r²SCAN run on La4Pd3Sn in Pmm2 finished: L* (CIELAB colour) = 75, CIE a* = 0.00, colour coordinate b* = 5, C* = 5
r²SCAN run on MgCoSn4 in I4/mcm finished: magnetic moment at the Co site = 1.24 Bohr magnetons
HSE run on Nb2Mo4IrAl in Pm finished: theoretical band gap = 0.00 eV
GGA-PBEsol run on NdCo2In in Pmma finished: minority-spin electron-phonon coupling constant λ = 1.21, electron–phonon transport coupling constant λtr for minority-spin carriers = 1.25
r²SCAN run on Pd7CuAu4 in P-1 finished: nearest-neighbour spacing d(Pd–Pd) = 2.73 Å, shortest Cu–Au bond length = 2.75 Å, shortest Pd–Au bond length = 2.76 Å
GGA-PBEsol run on Ba3Zr2PbO9 in P-3m1, -0.75% biaxial strain in the (0001) plane finished: V/N = 14.8 Å3/atom
r²SCAN run on BaCoNiGe2 in I-4m2 finished: Co quadrupolar coupling magnitude = 12.7 MHz, highest nuclear quadrupole resonance frequency of cobalt = 2.73 MHz, main component Vzz of the EFG tensor at Ni = -0.37 ×10²¹ V/m², Ni quadrupolar asymmetry parameter ηQ = 0.15, Ni quadrupolar coupling magnitude = 1.45 MHz, highest nuclear quadrupole resonance frequency of nickel = 0.727 MHz
HSE run on Sr2Al2O5 in Immm finished: theoretical lowest direct band-gap energy E_dir = 3.782 eV